DFT results

Co2 Ga1 Ge2 (P-3m1) by r²SCAN => compression modulus 154 GPa
In5 Rh6 Ti1 (Cmmm) by r²SCAN => compression modulus 177 GPa
Cs2 N2 Te1 (R-3m) by PET-MAD-S 1.6+D3(BJ) (machine-learned potential) => compression modulus 13 GPa
beta-ThSi2 by r²SCAN => compression modulus 114 GPa
Cu2MgSiSeS3 (Cm) by r²SCAN+rVV10 => compression modulus 80 GPa
Dy2 Ge5 Rh3 (Ibam) by r²SCAN => compression modulus 139 GPa
YTi2Sn (Cmcm) by r²SCAN => compression modulus 87 GPa
Al8 Ga4 La2 Pd1 Pt1 (I4/mmm) by GGA-PBEsol => compression modulus 98 GPa
KAlMo2O8 (P-3m1) by r²SCAN => compression modulus 44 GPa
L10 NbIr by HSEsol => compression modulus 305 GPa [observed: bulk modulus 301 GPa (CuAu type)]
Ba8 Bi2 O11 (P21/c) by r²SCAN => compression modulus 59 GPa
Bi2 O5 Te1 (P21/c) by r²SCAN => compression modulus 38 GPa
Ba1 O6 Si1 U1 (P42/m) by r²SCAN => compression modulus 73 GPa
Nb6 S1 Te1 (Pm-3), superlattice with 1/1 periodicity by PET-OMAD-S (machine-learned potential) => compression modulus 167 GPa
Cd1 Cs1 Ho1 Te3 (Cmcm) by r²SCAN+rVV10 => compression modulus 22 GPa
Ca4 Ge1 N4 (P-1) by r²SCAN => compression modulus 97 GPa
La4S2TeSeH4 (C2/m) by GGA-PBEsol => compression modulus 79 GPa
CaReO3 (Pnma) by r²SCAN => compression modulus 197 GPa
Rh2 Si1 Sr2 (C2/c) by r²SCAN => compression modulus 60 GPa
C2 Hf3 N1 (Immm) by r²SCAN => compression modulus 259 GPa
Ca1 Mo1 O4 (I41/amd) by r²SCAN => compression modulus 80 GPa [observed: Ca1 Mo1 O4 (I41/a): bulk modulus 81.5 GPa (single crystal, 298 K, Reuss value from single-crystal elastic constants)]
Al5 N3 O3 (Pmm2) by r²SCAN => compression modulus 134 GPa
Cr1 Cu5 Pt6 (Immm) by r²SCAN => compression modulus 213 GPa
Cu2 Fe3 Pt3 (Cmmm) by PET-OMat-S (machine-learned potential) => compression modulus 176 GPa
plumbojarosite (PbFe6(SO4)4(OH)12) by r²SCAN+U+rVV10 => compression modulus 60 GPa
Y8As3PTe4 (R-3m) by r²SCAN+rVV10 => compression modulus 76 GPa
Cu3 Pt2 Zn3 (Pmmm) by r²SCAN => compression modulus 172 GPa
Au1 In1 S2 (Ibam) by r²SCAN+rVV10 => compression modulus 30 GPa
Ga4 Ge2 S1 Se1 (I-4) by SevenNet-0 (machine-learned potential) => compression modulus 41 GPa
Ag3 Al2 Cu3 (P21/m), superlattice with 2/2 periodicity by EAM (force field) => compression modulus 111 GPa
Co1 Cr1 Cu1 F6 (P-31c) by r²SCAN+U => compression modulus 73 GPa
Mn1 Mo1 P2 Sr1 (I-4m2) by r²SCAN => compression modulus 78 GPa